Compound, Space group, System, Theory, Volume [A^3/atom]
monoclinic Rb2NpO2Br4, C2/m, -, r²SCAN+rVV10, 29.9
monoclinic Rh2IrS6, C2/m, -, r2SCAN meta-GGA, 16.4
tetragonal Ti2NbMn3, P4/mmm, "ε_[001] = -0.75%, uniaxial", r2SCAN meta-GGA, 13.4
triclinic Cu2HgSnS2Se2, P1, -, r2SCAN meta-GGA, 23.0